{"formula": "Z-phase TaCrN", "sg": "P4/nmm", "xc": "PBEsol+DMFT", "electronic specific heat coefficient [mJ/(mol K²)]": 2.907}
{"formula": "ruthenium nickel silicide (Ru5NiSi6)", "sg": "C2/m", "case": "+1% uniaxial strain along [010]", "xc": "PBEsol+DMFT", "electronic specific heat coefficient [mJ/(mol K²)]": 17.21}
{"formula": "PtRh4Au4 intermetallic", "sg": "I4/mmm", "xc": "PBEsol+DMFT", "electronic specific heat coefficient [mJ/(mol K²)]": 57.348}
{"formula": "Ti2FeAuCo2Al2", "sg": "P-4m2", "case": "-1.5% biaxial strain in the (001) plane", "xc": "PBEsol+DMFT", "electronic specific heat coefficient [mJ/(mol K²)]": 17.544}
{"formula": "Ti3Nb intermetallic", "sg": "Cmcm", "experiment": "Ti0.75Nb0.25 (alloy): Sommerfeld coefficient 8.4 mJ/(mol K²) (low-temperature specific heat)", "xc": "PBEsol+DMFT", "electronic specific heat coefficient [mJ/(mol K²)]": 12.552}
{"formula": "HfTiZn2 intermetallic", "sg": "P4mm", "xc": "PBEsol+DMFT", "electronic specific heat coefficient [mJ/(mol K²)]": 9.980}
{"formula": "CdSr2RhO5", "sg": "Immm", "case": "-1.5% biaxial strain in the (001) plane", "xc": "PBEsol+DMFT", "electronic specific heat coefficient [mJ/(mol K²)]": 5.256}
{"formula": "BaLaTi2O6", "sg": "P4/mmm", "xc": "PBEsol+DMFT", "electronic specific heat coefficient [mJ/(mol K²)]": 11.78}
{"formula": "Zr2TiSe3Te3", "sg": "P3m1", "xc": "PBEsol+DMFT", "electronic specific heat coefficient [mJ/(mol K²)]": 5.670}
{"formula": "NiIn intermetallic", "sg": "P6/mmm", "case": "on the lattice of CuIn", "xc": "PBEsol+DMFT", "electronic specific heat coefficient [mJ/(mol K²)]": 3.114}
{"formula": "Ta3OsRu2Fe3Zn3", "sg": "Imm2", "xc": "PBEsol+DMFT", "electronic specific heat coefficient [mJ/(mol K²)]": 57.10}
{"formula": "tantalum titanium carbide (Ta2TiC3)", "sg": "Immm", "xc": "PBEsol+DMFT", "electronic specific heat coefficient [mJ/(mol K²)]": 4.422}
{"formula": "MgNi intermetallic", "sg": "P4/mmm", "xc": "PBEsol+DMFT", "electronic specific heat coefficient [mJ/(mol K²)]": 2.834}
{"formula": "zirconium molybdenum nitride (ZrMoN)", "sg": "P4/nmm", "xc": "PBEsol+DMFT", "electronic specific heat coefficient [mJ/(mol K²)]": 3.054}
{"formula": "hafnium ruthenium boride (HfRu3B)", "sg": "Pm-3m", "xc": "PBEsol+DMFT", "electronic specific heat coefficient [mJ/(mol K²)]": 5.720}
{"formula": "ruthenium bismuth oxide (Ru2BiO6)", "sg": "P-31m", "case": "+3% biaxial strain in the (0001) plane, other dimensions held", "xc": "PBEsol+DMFT", "electronic specific heat coefficient [mJ/(mol K²)]": 73.755}